Computed values

Pb4MgSe5 [I4], temperature: 600, bands: hse06, carriers: electrons, doping: 19
functional: AMSET without the carriers' screening of phonons (r2SCAN's bands fitted to HSE06's, with spin-orbit coupling)
electron mobility at 600 K (AMSET): 56 cm²/(V s)
AMSET-calculated n-type mobility at 600 K along the axis with the second-highest mobility: 44 cm²/(V s)
polar optical phonon (POP) fraction of intrinsic electron scattering at 600 K: 96 %
Fröhlich scattering rate for electrons in the pristine material at 600 K: 132.1 per ps
electron mobility at n = 10¹⁹ cm⁻³ and 600 K (AMSET): 54 cm²/(V s)
electrical conductivity at an electron concentration of 10¹⁹ cm⁻³ and 600 K (AMSET): 86 S/cm

CuVO3 [P-1], temperature: 600, bands: hse06, carriers: electrons, doping: 19
functional: AMSET without the carriers' screening of phonons (r2SCAN's bands fitted to HSE06's, with spin-orbit coupling)
electron mobility at 600 K (AMSET): 1 cm²/(V s)
AMSET-calculated n-type mobility at 600 K along the axis with the second-highest mobility: 1 cm²/(V s)
polar optical phonon (POP) fraction of intrinsic electron scattering at 600 K: 96 %
Fröhlich scattering rate for electrons in the pristine material at 600 K: 410.7 per ps
electron mobility at n = 10¹⁹ cm⁻³ and 600 K (AMSET): 1 cm²/(V s)
electrical conductivity at an electron concentration of 10¹⁹ cm⁻³ and 600 K (AMSET): 1 S/cm

Li2PbGeS4 [I-42m]
functional: AMSET without the carriers' screening of phonons (r2SCAN's bands fitted to HSE06's, with spin-orbit coupling)
electron mobility at 600 K (AMSET): 10 cm²/(V s)
maximum n-type power factor at 600 K (AMSET): 4.1 μW/(cm K²)
AMSET thermopower at n = 10¹⁹ cm⁻³ and T = 600 K: -342 μV/K
maximum figure of merit zT under electron doping at 600 K using an assumed lattice thermal conductivity: 0.21
AMSET-calculated n-type mobility at 600 K along the axis with the second-highest mobility: 12 cm²/(V s)
Fröhlich scattering rate for electrons in the pristine material at 600 K: 402.7 per ps

In2AsP [P-4m2]
functional: AMSET without the carriers' screening of phonons (r2SCAN's bands fitted to HSE06's, with spin-orbit coupling)
electron mobility at 600 K (AMSET): 1358 cm²/(V s)
maximum n-type power factor at 600 K (AMSET): 8.9 μW/(cm K²)
AMSET thermopower at n = 10¹⁹ cm⁻³ and T = 600 K: -88 μV/K
maximum figure of merit zT under electron doping at 600 K using an assumed lattice thermal conductivity: 0.41
AMSET-calculated n-type mobility at 600 K along the axis with the second-highest mobility: 1363 cm²/(V s)
Fröhlich scattering rate for electrons in the pristine material at 600 K: 17.3 per ps